DFT results

BaPtF in R-3m by r²SCAN => energy above hull 66 meV/atom, cohesive energy 5.32 eV/atom, density 8.41 g/cm³, formation energy with spin-orbit coupling -2.434 eV/atom